| formula | space group | theory | formation energy per atom [eV atom⁻¹] | experimental value |
|---|---|---|---|---|
| Ba5Sn2Te2 | Cmce | r²SCAN+rVV10 | -1.4 | - |
| NiAgPd2Au2 | P3m1, trigonal | MACE-MPA-0 (machine-learned potential) | 0.0 | - |
| BaAg2TiSSe3 | Cm, monoclinic | MACE-MPA-0 (machine-learned potential) | -1.0 | - |
| cubic antimony(III) oxide | - | HSE06 | -1.3 | formation enthalpy = -708.8 kJ/mol (cubic, 298 K) |